Calculated properties

Mn3 Mo4 (P6/mmm) | r2SCAN meta-GGA | volume-normalised absorption cross-section of a small spherical particle in water over 400–700 nm 9.8 μm²/μm³ | volume-normalised absorption cross-section of a small spherical particle in water over 700–1350 nm 2.9 μm²/μm³
orthorhombic Y₂TiO₅(001) slab, YO-terminated, with O beneath | r2SCAN meta-GGA | surface energy γ 1.38 J/m^2
TiWMnFe (F-43m) | r2SCAN meta-GGA | highest spin moment in any atom-centred sphere 1.59 Bohr magnetons
Ge1 Sc2 Se1 (P3m1) | DFT-LDA (remark: doubtful: it includes the strain energy of another functional's geometry) | E_form -1.22 eV/atom
LaPtAl (Pnma), (100) surface, ending in La over Al | r2SCAN meta-GGA | surface energy γ 1.18 J/m^2
C2/m BiSe2(10-1) on P3121 Te(10-10) | r²SCAN+rVV10 | ideal work of separation (W_sep) 0.27 J/m^2 | shortest nearest-neighbour distance across the interface 3.06 Å | dipole-induced potential shift at the interface 0.45 eV
O9 Rb2 Si4 (P6₃/m) | r2SCAN meta-GGA | energy separation between the two highest valence bands 0.00 eV
C₁₈H₂₀N₆O₆ (P1̄) | r²SCAN+rVV10 | average electron effective mass 6.20 m_0
P21/c MoO2(100) on P-3m1 Ba3MgNb2O9(0001) | r²SCAN+rVV10 | shortest nearest-neighbour distance across the interface 2.08 Å | dipole-induced potential shift at the interface 1.56 eV
Al4 B1 P5 (R3m) | r²SCAN+D3(BJ)-ATM | volume 18.7 Å³/atom
Ga3 Sr2 Zn1 (Fmmm) | r2SCAN meta-GGA | T_vis of a 10 nm film 55 % | spectral width of the indefinite-permittivity range 0.00 eV | average imaginary part of the interband relative permittivity (800–2500 nm) 22
Hg3 Rb2 S4 (Ibam), sulfur on the mercury site (S_Hg), 8g (0, 0.34, 0.25) | r²SCAN+rVV10 with HSE06 band edges (remark: further charges may be stable; From another starting structure this defect rearranged the whole cell, so a lower form exists, its energies are upper limits, and its levels may be wrong) | ZPL (e⁻ capture at q = +1) 1.67 eV | relaxation energy for electron capture in charge state +1 0.74 eV | mean phonon energy of the q → q − 1 electron-capture transition with q = +1 25 meV | classical barrier for electron capture by multiphonon emission at a center of charge +1 0.29 eV | emission peak energy for radiative electron capture in charge state +1 0.93 eV | emission FWHM at 300 K for electron capture in charge state +1 0.48 eV
N6 Ti2 W3 Zr1 (P4/mmm) | r2SCAN meta-GGA | average DOS within approximately ±0.4 eV of the Fermi level 0.522 states/eV per atom
strontium cobaltite (R3̄m) | r2SCAN meta-GGA | site-averaged Co spin moment (incl. induced contributions) 2.92 Bohr magnetons
Ge1 P4 Si1 Sr2 (I4̄) | HSEsol | E_form -0.71 eV/atom
CuMnP2O7 (C2) | r²SCAN+U | highest spin moment in any atom-centred sphere 4.11 Bohr magnetons
Se2 Te4 V3 (C2/m) | r²SCAN+rVV10 | net moment μ_net of the free-standing layer 4.6 μB per formula unit | vertical distance between the top and bottom atoms of a layer 3.61 Å | bulk layer spacing d 6.19 Å | closest interlayer contact distance 3.56 Å
Au6 Ca1 Sr5 (Immm) | r2SCAN meta-GGA | Sr 4d partial density of states at the Fermi level per eV per Sr atom 0.88 | Ca 3d partial density of states at the Fermi level per eV per Ca atom 0.60 | Au 5d partial density of states at the Fermi level per eV per Au atom 0.050
Ag2 Ca1 O4 (I4₁/a), yttrium dopant on a calcium site (Y_Ca) | r²SCAN with HSE06 band edges (remark: further charges may be stable) | number of unpaired electrons (q = +1) 0.00 | number of unpaired electrons (q = 0) 1
KBiIn2Cl6 (R3) | r²SCAN shifted to the HSE06 gap + spin-orbit coupling | photon energy at which the direct absorption coefficient reaches 1 μm⁻¹ 2.94 eV | calculated energy difference ΔE (absorption onset minus band gap) 0.07 eV | photon energy at which the direct absorption coefficient reaches 10 μm⁻¹ 3.85 eV | coefficient of direct absorption for 589 nm light 0.00 per μm | η_max of an ideal 0.5 μm thick solar cell (direct transitions only) 4.9 %
AgRhF6 (P21/c) | r2SCAN meta-GGA | elastic modulus c11 46.9 GPa | elastic modulus c12 28.2 GPa | elastic modulus c13 7.3 GPa | elastic modulus c22 56.0 GPa | elastic modulus c23 8.6 GPa | elastic modulus c33 60.6 GPa
Mg1 O12 V3 Y4 (P1̄) | r²SCAN+U | highest spin moment in any atom-centred sphere 1.48 Bohr magnetons
TaPd3 on AlAs(001) | r2SCAN meta-GGA | areal energy density of the interface 0.43 J/m^2
beta-thorium disilicide, spin-orbit: if heavy | Eliashberg theory (on r²SCAN's linear response, with PBEsol's spin-orbit correction) | r2SCAN superconducting coherence length in the clean limit, including any spin-orbit correction 1184 nm | electron–phonon coupling constant times mean square phonon energy (r2SCAN, including any spin–orbit correction) 361 meV²